DFT results

Compound  Symmetry  Case  Functional  Volume [Å³/atom]
ordered MgSe0.5Te0.5  R-3m  +0.5% uniaxial strain along [1-100]  SOGGA11  23.2